Computed values

Compound & Space group & Theory & Remark & Result \\
\hline
Mn2FeIn & F-43m & r2SCAN & not the ground state & magnetic moment 10.21 μB/formula unit \\
PdGeSb & P213 & r2SCAN & - & total magnetic moment per formula unit 0.00 μB \\
GaV$_5$F$_{24}$ & P$\bar{1}$ & r2SCAN+rVV10 & - & magnetic moment per formula unit 0.00 μB \\
HfMnRhNi & P-42m & PBEsol & another spin order may be lower & magnetic moment 4.05 μB per formula unit \\
Ba2RhBi2 & Imm2 & r2SCAN & - & net magnetic moment 0.00 μB/formula unit \\
CsH$_7$ & P2$_1$3 & r2SCAN & - & total magnetic moment per formula unit 0.00 μB \\
NbCo$_3$Si$_2$ & P4/mmm & MS2 & another spin order may be lower & total spin moment 1.46 μB/formula unit \\
Mn$_6$GaGe & P4/mmm & rVV10 & not the ground state & total magnetic moment per formula unit 9.81 μB \\
VPSe & Immm & PBEsol & - & total magnetic moment per formula unit 0.27 μB \\
MnB$_2$ & Pmmn & r2SCAN & other calculations of this phase find no net moment & magnetic moment 0.85 μB per formula unit \\
VMoSe$_3$Te & P3m1 & PBE & - & total spin moment per formula unit 0.84 μB \\
AlCrSe$_3$ & P2$_1$/m & r2SCAN+rVV10 & - & net moment per formula unit 0.00 μB \\